Computed values

Task: estimate the r2SCAN result for AgRu(PO4)2 (C2/m, no. 12) (T/K = 300).
Answer: median phonon group velocity (heat-carrying modes, minimum-κ direction) 1.3 km s⁻¹ and median relaxation time of heat-carrying phonons along the lowest-κ direction 3.0 ps

Q: What does r²SCAN+rVV10 give for W3MoTe2Se6 (P-6m2, no. 187) (T/K = 600)?
A: The median heat-carrier speed in the most thermally conductive direction is 2.1 km s⁻¹ and the τ_median of heat carriers along the axis of largest κ is 21 ps.

Q: What does r²SCAN+U+rVV10 give for CdCl2-type cobalt chloride (R-3m, no. 166) (T/K = 600)?
A: The median phonon group velocity (heat-carrying modes, minimum-κ direction) is 1.6 km s⁻¹ and the median relaxation time of heat-carrying phonons along the lowest-κ direction is 10 ps.

Q: What does r²SCAN+U+rVV10 give for rhombohedral chromium tribromide (T/K = 300)?
A: The median phonon group velocity (heat-carrying modes, minimum-κ direction) is 1.2 km s⁻¹ and the median relaxation time of heat-carrying phonons along the lowest-κ direction is 23 ps.